{"compound": "orthorhombic intermetallic Ta6Nb5W", "space_group": "#71", "method": "r2SCAN", "free-carrier plasma frequency [eV]": 7.30, "vF,rms [×10⁵ m/s]": 5.51, "bulk resistivity × electron mean free path [×10⁻¹⁶ Ω m²]": 5.41, "minimum plasma frequency [eV]": 6.53, "highest plasma frequency ωp in any direction [eV]": 8.05, "ρ0λ along the best axis [×10⁻¹⁶ Ω m²]": 4.43}
{"compound": "orthorhombic intermetallic Tb2Ni2Al", "space_group": "#71", "method": "r2SCAN", "free-carrier plasma frequency [eV]": 3.84, "vF,rms [×10⁵ m/s]": 4.33, "bulk resistivity × electron mean free path [×10⁻¹⁶ Ω m²]": 15.2, "minimum plasma frequency [eV]": 2.79, "highest plasma frequency ωp in any direction [eV]": 4.72, "ρ0λ along the best axis [×10⁻¹⁶ Ω m²]": 11.6}
{"compound": "monoclinic FeSr2GeN", "space_group": "#11", "method": "r2SCAN", "free-carrier plasma frequency [eV]": 2.33, "vF,rms [×10⁵ m/s]": 5.33, "bulk resistivity × electron mean free path [×10⁻¹⁶ Ω m²]": 52.6, "minimum plasma frequency [eV]": 0.17, "highest plasma frequency ωp in any direction [eV]": 4.02, "ρ0λ along the best axis [×10⁻¹⁶ Ω m²]": 17.9}
{"compound": "tetragonal intermetallic FePt4", "space_group": "#87", "method": "r2SCAN", "free-carrier plasma frequency [eV]": 4.56, "vF,rms [×10⁵ m/s]": 3.41, "bulk resistivity × electron mean free path [×10⁻¹⁶ Ω m²]": 10.1, "minimum plasma frequency [eV]": 4.45, "highest plasma frequency ωp in any direction [eV]": 4.62, "ρ0λ along the best axis [×10⁻¹⁶ Ω m²]": 9.74}
{"compound": "orthorhombic barium palladium phosphide (Ba3PdP4)", "space_group": "#71", "method": "r²SCAN+rVV10", "free-carrier plasma frequency [eV]": 1.31, "vF,rms [×10⁵ m/s]": 2.79, "bulk resistivity × electron mean free path [×10⁻¹⁶ Ω m²]": 85.9, "minimum plasma frequency [eV]": 0.55, "highest plasma frequency ωp in any direction [eV]": 1.92, "ρ0λ along the best axis [×10⁻¹⁶ Ω m²]": 44.3}
{"compound": "monoclinic intermetallic Mg4Ag3Ga2", "space_group": "#12", "method": "r2SCAN", "free-carrier plasma frequency [eV]": 6.21, "vF,rms [×10⁵ m/s]": 10.3, "bulk resistivity × electron mean free path [×10⁻¹⁶ Ω m²]": 13.8, "minimum plasma frequency [eV]": 5.51, "highest plasma frequency ωp in any direction [eV]": 6.60, "ρ0λ along the best axis [×10⁻¹⁶ Ω m²]": 12.3}
{"compound": "tetragonal intermetallic ZnGa8", "space_group": "#139", "method": "r2SCAN", "free-carrier plasma frequency [eV]": 10.45, "vF,rms [×10⁵ m/s]": 14.8, "bulk resistivity × electron mean free path [×10⁻¹⁶ Ω m²]": 7.07, "minimum plasma frequency [eV]": 10.44, "highest plasma frequency ωp in any direction [eV]": 10.45, "ρ0λ along the best axis [×10⁻¹⁶ Ω m²]": 7.06}
{"compound": "trigonal intermetallic AgGa2", "space_group": "#164", "method": "r2SCAN", "free-carrier plasma frequency [eV]": 8.31, "vF,rms [×10⁵ m/s]": 12.8, "bulk resistivity × electron mean free path [×10⁻¹⁶ Ω m²]": 9.53, "minimum plasma frequency [eV]": 6.37, "highest plasma frequency ωp in any direction [eV]": 9.13, "ρ0λ along the best axis [×10⁻¹⁶ Ω m²]": 8.12}
{"compound": "orthorhombic intermetallic PdAu3Zn4", "space_group": "#51", "method": "r2SCAN", "free-carrier plasma frequency [eV]": 8.00, "vF,rms [×10⁵ m/s]": 11.9, "bulk resistivity × electron mean free path [×10⁻¹⁶ Ω m²]": 9.44, "minimum plasma frequency [eV]": 7.83, "highest plasma frequency ωp in any direction [eV]": 8.25, "ρ0λ along the best axis [×10⁻¹⁶ Ω m²]": 9.07}
{"compound": "hexagonal Zr4SiC2Sb", "space_group": "#187", "method": "r2SCAN", "free-carrier plasma frequency [eV]": 4.56, "vF,rms [×10⁵ m/s]": 5.49, "bulk resistivity × electron mean free path [×10⁻¹⁶ Ω m²]": 13.4, "minimum plasma frequency [eV]": 3.32, "highest plasma frequency ωp in any direction [eV]": 5.07, "ρ0λ along the best axis [×10⁻¹⁶ Ω m²]": 11.1}
{"compound": "cubic intermetallic HfZrMnRh", "space_group": "#216", "method": "r2SCAN", "free-carrier plasma frequency [eV]": 2.72, "vF,rms [×10⁵ m/s]": 3.97, "bulk resistivity × electron mean free path [×10⁻¹⁶ Ω m²]": 28.4}
{"compound": "orthorhombic intermetallic Pd8InBi2", "space_group": "#71", "method": "r2SCAN", "free-carrier plasma frequency [eV]": 4.39, "vF,rms [×10⁵ m/s]": 6.33, "bulk resistivity × electron mean free path [×10⁻¹⁶ Ω m²]": 17.2, "minimum plasma frequency [eV]": 3.52, "highest plasma frequency ωp in any direction [eV]": 5.51, "ρ0λ along the best axis [×10⁻¹⁶ Ω m²]": 11.8}
{"compound": "rhombohedral intermetallic Ba6Sr3Pd", "space_group": "#166", "method": "r2SCAN", "free-carrier plasma frequency [eV]": 1.26, "vF,rms [×10⁵ m/s]": 1.96, "bulk resistivity × electron mean free path [×10⁻¹⁶ Ω m²]": 71.9, "minimum plasma frequency [eV]": 0.98, "highest plasma frequency ωp in any direction [eV]": 1.69, "ρ0λ along the best axis [×10⁻¹⁶ Ω m²]": 44.4}
{"compound": "monoclinic strontium hafnium zirconium arsenide (Sr3Hf2ZrAs6)", "space_group": "#12", "method": "r2SCAN", "free-carrier plasma frequency [eV]": 1.73, "vF,rms [×10⁵ m/s]": 5.26, "bulk resistivity × electron mean free path [×10⁻¹⁶ Ω m²]": 88.1, "minimum plasma frequency [eV]": 1.48, "highest plasma frequency ωp in any direction [eV]": 1.86, "ρ0λ along the best axis [×10⁻¹⁶ Ω m²]": 78.1}
{"compound": "orthorhombic calcium iridium boride (Ca2Ir5B4)", "space_group": "#69", "method": "r2SCAN", "free-carrier plasma frequency [eV]": 3.41, "vF,rms [×10⁵ m/s]": 4.08, "bulk resistivity × electron mean free path [×10⁻¹⁶ Ω m²]": 20.3, "minimum plasma frequency [eV]": 2.92, "highest plasma frequency ωp in any direction [eV]": 3.87, "ρ0λ along the best axis [×10⁻¹⁶ Ω m²]": 17.5}
{"compound": "rhombohedral barium palladium silicide (BaPd2Si)", "space_group": "#166", "method": "r2SCAN", "free-carrier plasma frequency [eV]": 5.82, "vF,rms [×10⁵ m/s]": 7.58, "bulk resistivity × electron mean free path [×10⁻¹⁶ Ω m²]": 11.9, "minimum plasma frequency [eV]": 1.79, "highest plasma frequency ωp in any direction [eV]": 7.01, "ρ0λ along the best axis [×10⁻¹⁶ Ω m²]": 8.29}
{"compound": "monoclinic intermetallic Y3CuAl3", "space_group": "#12", "method": "r2SCAN", "free-carrier plasma frequency [eV]": 2.55, "vF,rms [×10⁵ m/s]": 3.00, "bulk resistivity × electron mean free path [×10⁻¹⁶ Ω m²]": 24.5, "minimum plasma frequency [eV]": 1.85, "highest plasma frequency ωp in any direction [eV]": 3.11, "ρ0λ along the best axis [×10⁻¹⁶ Ω m²]": 16.8}
{"compound": "cubic manganese germanide (Mn3Ge)", "space_group": "#223", "method": "r2SCAN", "free-carrier plasma frequency [eV]": 1.90, "vF,rms [×10⁵ m/s]": 1.87, "bulk resistivity × electron mean free path [×10⁻¹⁶ Ω m²]": 27.0}
{"compound": "trigonal TaMgTeO6", "space_group": "#163", "method": "r2SCAN", "free-carrier plasma frequency [eV]": 0.33, "vF,rms [×10⁵ m/s]": 1.10, "bulk resistivity × electron mean free path [×10⁻¹⁶ Ω m²]": 585, "minimum plasma frequency [eV]": 0.10, "highest plasma frequency ωp in any direction [eV]": 0.40, "ρ0λ along the best axis [×10⁻¹⁶ Ω m²]": 405}
{"compound": "orthorhombic strontium lanthanum palladium germanide (SrLaPd2Ge4)", "space_group": "#38", "method": "r2SCAN", "free-carrier plasma frequency [eV]": 4.68, "vF,rms [×10⁵ m/s]": 6.88, "bulk resistivity × electron mean free path [×10⁻¹⁶ Ω m²]": 15.8, "minimum plasma frequency [eV]": 2.87, "highest plasma frequency ωp in any direction [eV]": 5.68, "ρ0λ along the best axis [×10⁻¹⁶ Ω m²]": 10.7}
{"compound": "tetragonal intermetallic MgAgAu2", "space_group": "#119", "method": "r2SCAN", "free-carrier plasma frequency [eV]": 8.14, "vF,rms [×10⁵ m/s]": 12.8, "bulk resistivity × electron mean free path [×10⁻¹⁶ Ω m²]": 9.58, "minimum plasma frequency [eV]": 7.67, "highest plasma frequency ωp in any direction [eV]": 9.01, "ρ0λ along the best axis [×10⁻¹⁶ Ω m²]": 7.90}
{"compound": "rhombohedral intermetallic MgAg5", "space_group": "#155", "method": "r2SCAN", "free-carrier plasma frequency [eV]": 7.94, "vF,rms [×10⁵ m/s]": 12.4, "bulk resistivity × electron mean free path [×10⁻¹⁶ Ω m²]": 10.2, "minimum plasma frequency [eV]": 7.73, "highest plasma frequency ωp in any direction [eV]": 8.34, "ρ0λ along the best axis [×10⁻¹⁶ Ω m²]": 9.59}
{"compound": "Nb5Co", "space_group": "Cmmm", "method": "r2SCAN", "free-carrier plasma frequency [eV]": 5.74, "vF,rms [×10⁵ m/s]": 4.91, "bulk resistivity × electron mean free path [×10⁻¹⁶ Ω m²]": 7.99, "minimum plasma frequency [eV]": 5.23, "highest plasma frequency ωp in any direction [eV]": 6.50, "ρ0λ along the best axis [×10⁻¹⁶ Ω m²]": 6.32}
{"compound": "monoclinic intermetallic La3InGa3", "space_group": "#12", "method": "r2SCAN", "free-carrier plasma frequency [eV]": 1.63, "vF,rms [×10⁵ m/s]": 2.19, "bulk resistivity × electron mean free path [×10⁻¹⁶ Ω m²]": 47.0, "minimum plasma frequency [eV]": 1.33, "highest plasma frequency ωp in any direction [eV]": 1.82, "ρ0λ along the best axis [×10⁻¹⁶ Ω m²]": 38.5}
{"compound": "K4Ce3VO8", "space_group": "R-3m", "method": "r²SCAN+U", "free-carrier plasma frequency [eV]": 0.28, "vF,rms [×10⁵ m/s]": 0.24, "bulk resistivity × electron mean free path [×10⁻¹⁶ Ω m²]": 200, "minimum plasma frequency [eV]": 0.05, "highest plasma frequency ωp in any direction [eV]": 0.34, "ρ0λ along the best axis [×10⁻¹⁶ Ω m²]": 138}
{"compound": "tetragonal Zn4Ba2GeSi3", "space_group": "#115", "method": "r2SCAN", "free-carrier plasma frequency [eV]": 4.69, "vF,rms [×10⁵ m/s]": 8.94, "bulk resistivity × electron mean free path [×10⁻¹⁶ Ω m²]": 22.1, "minimum plasma frequency [eV]": 1.87, "highest plasma frequency ωp in any direction [eV]": 5.59, "ρ0λ along the best axis [×10⁻¹⁶ Ω m²]": 16.3}
{"compound": "tetragonal intermetallic Sc2OsGa", "space_group": "#123", "method": "r2SCAN", "free-carrier plasma frequency [eV]": 4.52, "vF,rms [×10⁵ m/s]": 6.33, "bulk resistivity × electron mean free path [×10⁻¹⁶ Ω m²]": 16.2, "minimum plasma frequency [eV]": 4.11, "highest plasma frequency ωp in any direction [eV]": 5.25, "ρ0λ along the best axis [×10⁻¹⁶ Ω m²]": 12.8}
{"compound": "monoclinic intermetallic La2Ru2Cu", "space_group": "#15", "method": "r2SCAN", "free-carrier plasma frequency [eV]": 2.28, "vF,rms [×10⁵ m/s]": 2.65, "bulk resistivity × electron mean free path [×10⁻¹⁶ Ω m²]": 28.1, "minimum plasma frequency [eV]": 1.46, "highest plasma frequency ωp in any direction [eV]": 2.92, "ρ0λ along the best axis [×10⁻¹⁶ Ω m²]": 18.2}
{"compound": "tetragonal intermetallic Co2Pt3Cu", "space_group": "#123", "method": "r2SCAN", "free-carrier plasma frequency [eV]": 6.49, "vF,rms [×10⁵ m/s]": 5.73, "bulk resistivity × electron mean free path [×10⁻¹⁶ Ω m²]": 8.08, "minimum plasma frequency [eV]": 5.73, "highest plasma frequency ωp in any direction [eV]": 6.84, "ρ0λ along the best axis [×10⁻¹⁶ Ω m²]": 6.94}
{"compound": "tetragonal hafnium germanide (Hf3Ge)", "space_group": "#82", "method": "r2SCAN", "free-carrier plasma frequency [eV]": 1.85, "vF,rms [×10⁵ m/s]": 1.86, "bulk resistivity × electron mean free path [×10⁻¹⁶ Ω m²]": 28.6, "minimum plasma frequency [eV]": 1.55, "highest plasma frequency ωp in any direction [eV]": 2.33, "ρ0λ along the best axis [×10⁻¹⁶ Ω m²]": 18.7}
{"compound": "Sc2CuSb4", "space_group": "P-4m2", "method": "r2SCAN", "free-carrier plasma frequency [eV]": 5.15, "vF,rms [×10⁵ m/s]": 8.13, "bulk resistivity × electron mean free path [×10⁻¹⁶ Ω m²]": 16.2, "minimum plasma frequency [eV]": 2.60, "highest plasma frequency ωp in any direction [eV]": 6.03, "ρ0λ along the best axis [×10⁻¹⁶ Ω m²]": 12.2}
{"compound": "orthorhombic intermetallic La3Ir2Pd2Sn4", "space_group": "#71", "method": "r2SCAN", "free-carrier plasma frequency [eV]": 2.72, "vF,rms [×10⁵ m/s]": 3.53, "bulk resistivity × electron mean free path [×10⁻¹⁶ Ω m²]": 25.4, "minimum plasma frequency [eV]": 2.29, "highest plasma frequency ωp in any direction [eV]": 3.28, "ρ0λ along the best axis [×10⁻¹⁶ Ω m²]": 17.2}